First-principles data

Crystal & Space group & Case & Theory & Depth of empty surface states below the conduction band minimum [eV] & Directionally averaged tensile surface stress [N/m] \\
\hline
GaVO4 & C2/m & (20-1) surface, ending in O over V and O & DFT (r2SCAN) & 0.23 & 4.3 \\
ZnPt3O6 & No. 65 & (021) facet, 2 O termination above O & DFT (r2SCAN) & 0.55 & 2.1 \\